Al4C3(0001) [R-3m] covered by TiGe2(010) [Fddd] by r2SCAN+rVV10 with HSE06 band edges (remark: this method failed a lab check: a barrier's change between two metals on one substrate) -> barrier height ΦBn 1.14 eV, barrier height ΦBp 1.01 eV
BeTe(110) [F-43m] covered by Ni3B(010) [Pnma] by r2SCAN+rVV10 with HSE06 band edges (remark: this method failed a lab check: a barrier's change between two metals on one substrate) -> barrier height ΦBn 1.46 eV, barrier height ΦBp 0.92 eV
PdCu/GaN(000-1) by r2SCAN with HSE06 band edges (remark: this method failed its lab check) -> barrier height ΦBn 1.92 eV, barrier height ΦBp 1.24 eV
MoTe2(0001) [P6_3/mmc] covered by TaS2(0001) [P6_3/mmc] by r2SCAN+rVV10 with HSE06 band edges (remark: this method failed a lab check: a barrier's change between two metals on one substrate) -> barrier height ΦBn 0.94 eV, barrier height ΦBp 0.27 eV
Pt(001)/rock salt-type CaO(001) interface by r2SCAN+rVV10 with HSE06 band edges -> barrier height ΦBn 3.33 eV
Re(0001)/wurtzite-type ZnO(10−10) interface by r2SCAN+rVV10 with HSE06 band edges -> barrier height ΦBn -0.0396 eV
MgTe(10-10) [P6_3mc] covered by ZrN(100) [Fm-3m] by r2SCAN+rVV10 with HSE06 band edges (remark: this method failed a lab check: a barrier's change between two metals on one substrate) -> barrier height ΦBn 0.84 eV, barrier height ΦBp 2.28 eV
Pt3In/AlGaN2(0001) by r2SCAN with HSE06 band edges (remark: this method failed its lab check) -> barrier height ΦBn 1.67 eV, barrier height ΦBp 2.51 eV
a-Nb2O5/Ga2AsP interface by r2SCAN with hybrid band edges (remark: a learned potential made the glass; this method failed its lab check) -> electron injection barrier 0.111 eV, hole injection barrier 3.342 eV
a-Dy0.7Ga0.3O0.91N0.39/GaN interface by r2SCAN with hybrid band edges (remark: a learned potential made the glass; this method failed a lab check: barrier for electrons; 4f levels left out) -> electron injection barrier 1.016 eV
Al/F-terminated diamond(111) by r2SCAN with HSE06 band edges (remark: this method failed its lab check) -> barrier height ΦBn 0.73 eV, barrier height ΦBp 4.56 eV
GdSi/GaP(110) by r2SCAN with HSE06 band edges (remark: this method failed a lab check: a barrier's change between two contacts on one III–V crystal; this method failed a lab check: a barrier's change between two nitrides or other such compounds on Si or Ge; 4f levels left out) -> barrier height ΦBn 1.56 eV, barrier height ΦBp 0.674 eV